Computed values

At the r2SCAN meta-GGA level, Cu2YBS4 [I-42m, No. 121] shows a magnetic moment of 0.00 μB per atom.

According to DFT (PBE), LiMgMn2Te4 [I-42m] has a magnetic moment of 0.00 μB per atom.

According to HSE06 hybrid DFT, Fe3CoO6 [R3, No. 146] has a magnetic moment of 0.50 μB per atom.

According to r2SCAN+rVV10, PbF2 [P-62c, No. 190] has a magnetic moment of 0.00 μB per atom.

At the r2SCAN+rVV10 level, Ta2Te [P4/nmm] shows a magnetic moment of 0.00 μB per atom.

At the r2SCAN+U level, NiMnO(SO4) [C2/c] shows a magnetic moment of 0.00 μB per atom.

According to HSE06+D3, Na9H4F5 [C2/m, No. 12] has a magnetic moment of 0.00 μB per atom.

According to r2SCAN meta-GGA, InAgTe2 [Fm-3m, No. 225] has a magnetic moment of 0.00 μB per atom.

At the r2SCAN meta-GGA level, La4O5Te [I-4] shows a magnetic moment of 0.00 μB per atom.

According to r2SCAN meta-GGA, CeCo2Si2 [I4/mmm] has a magnetic moment of 0.08 μB per atom.

At the r2SCAN meta-GGA level, AgLaBaTe3 [Cmcm, No. 63] shows a magnetic moment of 0.00 μB per atom.

At the r2SCAN meta-GGA level, Ta2CN [R-3m, No. 166] shows a magnetic moment of 0.00 μB per atom.

At the r2SCAN meta-GGA level, InMg2Li [Cmcm, No. 63] shows a magnetic moment of 0.00 μB per atom.

According to rev-vdW-DF2, Ti2SiAsTe2 [P-4m2] has a magnetic moment of 0.00 μB per atom.

According to r2SCAN meta-GGA, FeSi [Pm-3m] has a magnetic moment of 0.00 μB per atom. Experiment gives FeSi (phase not stated) a saturation moment per atom of 0.1 μB (5 K, disordered alloy, per Fe atom, magnetisation measurements).

According to r2SCAN meta-GGA, Zr2MgS3 [P-3m1, No. 164] has a magnetic moment of 0.00 μB per atom.